Calculated properties

With derived from the RPA on the spins' coupling (on r2SCAN+U's orbitals), we obtain for Ag₂Mn₂Fe(PO₄)₃ (space group No. 5) an EFM − E_AFM for the lowest antiparallel configuration (RPA) of 9.3 meV per magnetic atom.
Calculations on HgCrO(PO₄) (space group No. 15) with derived from the RPA on the spins' coupling (on r2SCAN+U's orbitals) yield an EFM − E_AFM for the lowest antiparallel configuration (RPA) of 22 meV per magnetic atom.